We ran DFT (LDA) on ordered GaSe₀.₅S₀.₅ (P6̄m2) and found that its cell volume V (8 atoms) is 177.8 Å³. We ran PET-OMat-S (machine-learned potential) on Cd4ZnSeTe4 (R3m) and found that its cell volume V (hexagonal axes) is 1009 Å³ and its number of formula units Z is 3. When Sc₈C₂N₂SeS₃ (C2/m) is calculated with DFT-PBEsol, the cell volume V is 465.7 Å³ and the number of formula units Z is 2. When Sr₃SiO (R3̄c) is calculated with hybrid DFT (HSE06), the cell volume V (hexagonal axes, 30 atoms) is 765.0 Å³.